formula	space group	case	method	remark	result
BaSrZnN2	I4mm, no. 107	-	r²SCAN	-	formation enthalpy -0.64 eV per atom
Zn(0001) bonded to HfSi2(101)	-	-	r2SCAN+rVV10	-	work of separation (WoS) 1.67 J/m^2; angle of contact 0 °; interface distance d_int 1.70 Å
Ag2CdSiSe2S2 (001) surface	C2, no. 5	terminated by a half-occupied layer of Cd over Se	r²SCAN	-	filled surface-state level above Ev 0.14 eV; average surface stress (fxx + fyy)/2 (positive in tension) -0.2 N/m
Ag3Al4	Imm2, no. 44	-	r²SCAN	-	ħω_p 7.60 eV; RMS Fermi velocity 10.3 ×10⁵ m/s; ρ0λ product 9.34 ×10⁻¹⁶ Ω m²; minimum unscreened plasma frequency 7.22 eV; plasma frequency along the direction where it is highest 8.19 eV; electrical resistivity times electron mean free path (ρ·λ) for transport along the best axis 8.39 ×10⁻¹⁶ Ω m²
Ti6FeRh	I4/mmm, no. 139	-	r²SCAN	-	ħω_p 3.69 eV; RMS Fermi velocity 2.61 ×10⁵ m/s; ρ0λ product 10.2 ×10⁻¹⁶ Ω m²; minimum unscreened plasma frequency 2.84 eV; plasma frequency along the direction where it is highest 4.05 eV; electrical resistivity times electron mean free path (ρ·λ) for transport along the best axis 8.59 ×10⁻¹⁶ Ω m²
Mg2PtAu	P4/mmm, no. 123	-	r²SCAN	-	formation enthalpy -0.75 eV per atom
CaSnS2	P21/m, no. 11	-	HSE06 + spin-orbit coupling	-	Seebeck coefficient S of the undoped material at 600 K 142 μV/K; Seebeck coefficient S of the undoped material at 900 K 109 μV/K
La2NbRh4As3	P-4m2, no. 115	-	r²SCAN	metallic, and in good metals electrons carry most of the heat	K/G 2.53; longitudinal sound velocity vL 5.04 km s⁻¹; transverse sound velocity 2.56 km s⁻¹; average sound velocity 2.87 km s⁻¹; Debye temperature 322 K; κ_min 0.80 W m-1 K-1
Cu2CdIn2Se3S2	Cm, no. 8	-	evGW0@r2SCAN	-	computed bandgap energy 0.43 eV
CaAu2GeS4	I222, no. 23	-	r2SCAN+rVV10	-	hole DOS mass mdh 0.66 m0; effective density of states in the valence band at 300 K 1.4e+19 per cm³; ΔE(VB1–VB2) 0.88 eV
cubic Cs2AgSbCl6	-	-	r2SCAN+rVV10 shifted to the HSE06 gap	-	optical absorption coefficient for vertical transitions at a wavelength of 589 nm 0.00 per μm; theoretical maximum power conversion efficiency of a 0.5 μm thick solar cell from direct absorption 1.5 %
Sr3La	P-6m2, no. 187	-	r²SCAN	-	mean Sr Bader volume 43.9 Å³; mean La Bader volume 68.7 Å³
WO3	P-421m, no. 113	-	r²SCAN	-	largest electronic linear electro-optic coefficient r^el 0.08 pm/V
Y3Ag4Sn4 (121) surface	Immm, no. 71	terminated by Ag over Sn	r²SCAN	-	average surface stress (fxx + fyy)/2 (positive in tension) 1.2 N/m
Fe(BC4N4)2·2H2O	I-42d, no. 122	-	r2SCAN+rVV10	-	E_hull 470 meV/atom; atomisation energy per atom 5.38 eV per atom; ρ 1.59 g/cm^3
Ce5Gd2O13	R3m, no. 160	-	r2SCAN shifted to the HSE06 gap	-	E_onset (direct absorption, α = 1/μm) 3.02 eV; computed blueshift of the absorption onset from the bandgap 0.27 eV; E_onset (direct absorption, α = 10/μm) 3.73 eV; optical absorption coefficient for vertical transitions at a wavelength of 589 nm 0.00 per μm; theoretical maximum power conversion efficiency of a 0.5 μm thick solar cell from direct absorption 4.1 %
cubic BAs(110)/cubic GaSb(110) junction	-	-	r2SCAN+rVV10	-	work of interfacial separation 1.22 J/m^2; shortest distance across the interface 2.17 Å; interfacial dipole shift 0.838 eV
Cu2ScInO4	P-3m1, no. 164	-	r²SCAN	-	Cu root mean square displacement (1D RMSD) at 298 K 0.115 Å; Sc root mean square displacement (1D RMSD) at 298 K 0.076 Å; In root mean square displacement (1D RMSD) at 298 K 0.074 Å; O root mean square displacement (1D RMSD) at 298 K 0.079 Å
ScZr5Be2B10	C2/m, no. 12	-	r²SCAN	-	V/N 10.7 Å³/atom
Cd3Ag3Al2	P-62m, no. 189	-	LAK	-	DOS within ~0.2 eV of EF 0.264 states/eV per atom
NaBeAs	P63/mmc	(10-10) surface, ending in half a plane of Na over BeAs, from the bulk band edges	HSE	-	surface electron affinity 1.01 eV
Cs2NaYCl6 (111) surface	Fm-3m, no. 225	-	r2SCAN+rVV10	-	surface energy γ 0.32 J/m^2
AgAuCl4	C2/c, no. 15	-	HSE	-	computed monolayer band gap 2.16 eV
SiSe4	P-4, no. 81	-	r2SCAN+rVV10	-	magnetization M 0.00 Bohr magnetons per atom
Ba2Ca2BiSbO	I4mm, no. 107	-	r2SCAN + spin-orbit coupling	The undoped crystal's own electrons and holes change the coefficient by 10 μV/K or more up to 10¹⁹ per cm³ at 600 K and up to 10¹⁹ at 900 K, and the second set's often at heavier doping and lower temperature too. Those values hang on the gap, and on giving electrons and holes the same relaxation time. r2SCAN usually makes a gap too narrow. HSE06 gives these bands a gap of 0.39 eV	thermopower S (undoped, a direction, 300 K) 4 μV/K; thermopower S (undoped, a direction, 600 K) 4 μV/K; thermopower S (undoped, a direction, 900 K) -1 μV/K; Seebeck coefficient Sc of the undoped material at 300 K -334 μV/K; Seebeck coefficient Sc of the undoped material at 600 K -286 μV/K; Seebeck coefficient Sc of the undoped material at 900 K -223 μV/K
Ti2MnIr2ZnAl2	P-4m2	-	r²SCAN	-	optical reflectivity R at 450 nm 57 %; optical reflectivity R at 550 nm 54 %; optical reflectivity R at 633 nm 51 %; optical reflectivity R at 650 nm 51 %
A15 Cr3Pt	-	pressurized to 4.5 GPa	HSE	doubtful: the run may have ended in a false, metastable or unconverged electronic or spin state; without LO-TO splitting	highest-frequency Γ mode without LO–TO splitting 253 cm^-1
NbCo2Sn	Pmma	neutral Sn vacancy (14-fold site), 32-atom cell	TM	-	DOS within ~0.4 eV of EF 0.620 states/eV per atom; DOS spin polarization near EF -5.35 %; net μ_spin per cell 9.984 Bohr magnetons; maximum spin magnetic moment on a single atom 1.111 Bohr magnetons
C7H5Cl2FN2O3	P-1	-	r2SCAN+rVV10	-	ΔE(VB1–VB2) 0.00 eV
Sc3ZrSn2	P-4m2	-	r²SCAN	-	B0 78 GPa
Cr4BO8	Pnma	-	r2SCAN+U	the magnetic order is undecided	max. atomic moment 2.34 Bohr magnetons; Js 1.06 T; spin polarization ratio at the Fermi energy (absolute value) 100 %; lowest energy among non-FM spin configurations, referenced to FM 2 meV per magnetic atom
ordered K0.5Li0.5YGeS3	P21/m, no. 11	-	r2SCAN+rVV10	-	computed bandgap energy 1.69 eV